[HSE06] GdLiO2 (Pnma, no. 62): high-frequency relative permittivity = 3.52, optical index n = 1.87, optical birefringence = 0.112, reflectance R (hν < Eg) = 0.093, electronic contribution to the polarizability = 5.63 Å³ per formula unit
[HSE06] γ-selenium(IV) oxide: high-frequency relative permittivity = 3.78, optical index n = 1.94, optical birefringence = 0.314, reflectance R (hν < Eg) = 0.103, electronic contribution to the polarizability = 4.79 Å³ per formula unit; vs experiment: SeO2 (P42/mbc): refractive index 1.76 (at 589 nm), size of the birefringence 0.03 (at 589 nm)